{"compound": "Fe5Ga", "space_group": "Cmmm", "method": "r²SCAN", "rms displacement along one axis at 0 K (Fe) [Å]": 0.040, "rms displacement along one axis at 0 K (Ga) [Å]": 0.040}
{"compound": "O4SrY2", "space_group": "Fd-3m, No. 227", "method": "r²SCAN", "rms displacement along one axis at 0 K (Sr) [Å]": 0.039, "rms displacement along one axis at 0 K (Y) [Å]": 0.035, "rms displacement along one axis at 0 K (O) [Å]": 0.056}